DFT results

Crystal; Space group; Functional; Net magnetic moment [μB/atom]
Hf3ON; R3c, #161; r²SCAN; 0.00